Sr2InGe (P21/m) was studied in r²SCAN+rVV10, where its volume per atom equals 32.1 A^3/atom.
Within EAM (force field), CoAg5 (P4/mmm) is found to have a bulk elastic modulus of 113 GPa.
Within r2SCAN meta-GGA, BaLaSi4N7 (P63mc) is found to have a u_rms of Ba along c at 298 K of 0.076 angstrom, a u_rms,⊥c(Ba, 298 K) of 0.080 angstrom, a u_rms of La along c at 298 K of 0.062 angstrom, a u_rms,⊥c(La, 298 K) of 0.067 angstrom, a u_rms of Si along c at 298 K of 0.059 angstrom and a u_rms,⊥c(Si, 298 K) of 0.062 angstrom.
CrRuAs (Pnma) was studied in r2SCAN meta-GGA, where its ΔEf equals -0.30 eV/atom.
LaNiRuB2 (I-4m2) was studied in r2SCAN meta-GGA, where its principal component of the electric field gradient at the lanthanum site equals -20.3 ×10²¹ V/m², its La-site field-gradient asymmetry parameter equals 0.00, its size of the La NMR quadrupolar coupling CQ equals 101 MHz, its highest nuclear quadrupole resonance frequency of lanthanum equals 21.7 MHz, its principal component of the electric field gradient at the nickel site equals 2.29 ×10²¹ V/m² and its Ni-site field-gradient asymmetry parameter equals 0.00.
ammoniated mercury (Hg(NH2)Cl) (Pmma) was studied in r²SCAN+rVV10 shifted to the HSE06 gap, where its static index of refraction (electronic only) equals 1.90, its high-frequency relative permittivity equals 3.61, its real refractive index (589 nm) equals 1.94, its birefringence in the long-wavelength limit equals 0.100, its birefringence (λ = 589 nm) equals 0.112 and its Abbe no. equals 32.
silica (SiO2) (C2221) (+4.5% [001] uniaxial strain, lateral dimensions fixed) was studied in r2SCAN meta-GGA (remark: doubtful: the cell's symmetry or starting geometry may have kept it from a lower structure), where its ΔE vs. the undeformed cell equals 5.171 meV per atom and its longitudinal stress in uniaxial tension (+) or compression (−) equals 1.964 GPa.
CaGe2VO7 (C2) was studied in r²SCAN+U, where its ferroelectric switching barrier (upper bound) equals 365 meV per atom.
Vanadium substituting for magnesium in L-Mg2NF was studied in r²SCAN with HSE06 band edges, where its N_unpaired (q = +3) equals 0.00, its N_unpaired (q = +2) equals 1 and its N_unpaired (q = 0) equals 3.
PbZn3Se2Te2 (R3m) was studied in HSEsol, where its volume per atom equals 28.2 A^3/atom.
Within r²SCAN+rVV10, K2RuONI5 (Pnma) is found to have a volume per atom of 32.6 A^3/atom.
Within PBEsol+DMFT, ordered Cr2In0.5Ga0.5 (P4/nmm) is found to have a largest local d moment surviving at long times in the paramagnet of 0.952 μB, a highest instantaneous on-site magnetic moment of the d electrons of 2.359 μB and a quasiparticle mass renormalisation of 1.783.
LaYIn2 (P4/mmm) was studied in r2SCAN meta-GGA, where its Drude plasma energy ħΩ_p equals 3.49 eV, its √⟨v_F²⟩ equals 5.25 ×10⁵ m/s, its ρ0 × λ equals 24.1 ×10⁻¹⁶ Ω m², its smallest principal plasma frequency equals 3.41 eV, its largest principal plasma frequency equals 3.54 eV and its ρ × λ (best axis) equals 23.3 ×10⁻¹⁶ Ω m².
Rb2EuBr4 (Pbam) was studied in r²SCAN+rVV10, where its formation energy relative to the convex hull equals 17 meV per atom, its atomisation energy per atom equals 3.56 eV/atom and its volumetric mass density equals 4.02 g/cm3.
P2Te2O9 (Cc) was studied in r2SCAN meta-GGA, where its stiffness matrix element C44 equals 44.5 GPa, its stiffness matrix element C55 equals 44.9 GPa, its stiffness matrix element C66 equals 46.8 GPa, its stiffness matrix element C15 equals -17.9 GPa, its stiffness matrix element C25 equals -1.3 GPa and its stiffness matrix element C35 equals -5.6 GPa.
Within r2SCAN meta-GGA, Pd3In2S2 (R-3m) is found to have a principal component of the electric field gradient at the sulfur site of 0.48 ×10²¹ V/m², a S-site field-gradient asymmetry parameter of 0.00, a size of the S NMR quadrupolar coupling CQ of 0.804 MHz and a highest nuclear quadrupole resonance frequency of sulfur of 0.402 MHz.
Within r2SCAN meta-GGA, Sc3Cu2Zn (P-3m1) is found to have a Drude plasma energy ħΩ_p of 4.34 eV, a √⟨v_F²⟩ of 4.41 ×10⁵ m/s, a ρ0 × λ of 12.2 ×10⁻¹⁶ Ω m², a smallest principal plasma frequency of 4.13 eV, a largest principal plasma frequency of 4.43 eV and a ρ × λ (best axis) of 11.7 ×10⁻¹⁶ Ω m².
Mg2Pd3O8 (C2/m) (at 600 K) was studied in r2SCAN meta-GGA, where its v_median of heat carriers along the axis of largest κ equals 3.1 km/s and its median relaxation time of heat-carrying phonons along the highest-κ direction equals 11 ps.
CsRbAt2O6 (Pm) was studied in r2SCAN meta-GGA, where its principal component of the electric field gradient at the cesium site equals 1.79 ×10²¹ V/m², its Cs-site field-gradient asymmetry parameter equals 0.01, its size of the Cs NMR quadrupolar coupling CQ equals 0.149 MHz, its highest nuclear quadrupole resonance frequency of cesium equals 0.032 MHz, its principal component of the electric field gradient at the rubidium site equals -0.83 ×10²¹ V/m² and its Rb-site field-gradient asymmetry parameter equals 1.
Within r²SCAN+U, MgFeCrO4 (P4122) (absolute temperature 600 K) is found to have a cubic anharmonic force as a percentage of the harmonic force at classical thermal displacements of 21, a four-phonon share of heat-carrying phonon scattering in per cent of 6 and a coherence contribution to lattice thermal conductivity in percent of 7.
Electrons in Cu2MgSiS4 (I-42m) was studied in r²SCAN+SOC, where its maximum S²σ/τ at 300 K for abs(S) ≥ 100 μV/K equals 2.1 ×10¹⁰ W/(m K² s).
The (100) face of nickel pyrovanadate (Ni2V2O7) (P21/c) (O-terminated, with O beneath, from the bulk band edges) was studied in HSE06 hybrid DFT, where its surface ionisation energy equals 9.16 eV.
La4Pd2I3 (P-3m1) was studied in r²SCAN+rVV10, where its volumetric mass density equals 6.21 g/cm3, its energy relative to competing phases equals 29 meV per atom, its atomisation energy per atom equals 4.53 eV/atom and its N(EF) equals 0.83 per eV per atom.
platinum tetrafluoride (PtF4) (Fdd2) was studied in r²SCAN+SOC (remark: The undoped crystal's own electrons and holes change the coefficient by 10 μV/K or more up to 10¹⁸ per cm³ at 900 K, and the second set's often at heavier doping and lower temperature too. Those values hang on the gap, and on giving electrons and holes the same relaxation time. r2SCAN usually makes a gap too narrow. HSE06 gives these bands a gap of 3.33 eV; The holes are so heavy that they may hop rather than move in bands, which the calculation assumes), where its 900 K thermoelectric power (TEP) without doping equals -462 μV/K.
Within r²SCAN+rVV10, RbCeAgS3 (Cmcm) is found to have an average Bader volume of Rb of 27.2 Å³, an average Bader volume of Ag of 19.6 Å³, an average Bader volume of Ce of 18.4 Å³ and an average Bader volume of S of 30.1 Å³.
Within r²SCAN with HSE06 band edges, a missing chromium atom in C40 chromium disilicide (optimal growth conditions for forming the defect) is found to have a defect formation energy at mid-gap of 2.15 eV.
Within r2SCAN meta-GGA, ScAu8Ga2 (P-1) is found to have a ρλ along the worst axis of 26.3 ×10⁻¹⁶ Ω m².
Within HSE06 hybrid DFT, BeP2N4 (I-4) is found to have a computed minimum vertical gap between the valence and conduction bands of 5.15 eV.
Pd3Pt (Cmmm) was studied in r2SCAN meta-GGA, where its ρλ along the worst axis equals 6.07 ×10⁻¹⁶ Ω m² and its spin polarisation of the current equals -13 %.
Within r²SCAN+rVV10, frolovite (calcium metaborate tetrahydrate) is found to have a formation energy relative to the convex hull of 4 meV per atom, an atomisation energy per atom of 4.75 eV/atom and a volumetric mass density of 2.33 g/cm3. Experimentally, Ca[B(OH)4]2 (P-1) has a density of 2.14 g/cm³ (frolovite, measured specific gravity).
Within HSE06 hybrid DFT, ZnN6 (C2) is found to have a lattice parameter a of 11.17 angstrom, a unit-cell parameter b of 5.778 angstrom, a volumetric mass density of 2.355 g/cm3, a mean nearest-neighbour distance of 1.275 angstrom and a β (conventional cell) of 116.2 °.
Within r2SCAN meta-GGA, Ta3WAs4 (P-1) is found to have a volumetric mass density of 12.20 g/cm3, a mean nearest-neighbour distance of 2.558 angstrom, a lattice parameter a of 7.021 angstrom, a unit-cell parameter b of 7.123 angstrom and a c of 7.305 angstrom.